Computed values

G0W0@r2SCAN predicts that rubidium trichlorostannate [R3c, rhombohedral] has a calculated direct–fundamental quasiparticle gap difference (G₀W₀, electron–hole interaction neglected) of 0.00 eV.